[r2SCAN with HSE06 band edges] chalcopyrite BeSnAs2 (I-42d), Al on Sn's site, in the growth that favours it most: formation energy with Fermi level in mid gap = -0.16 eV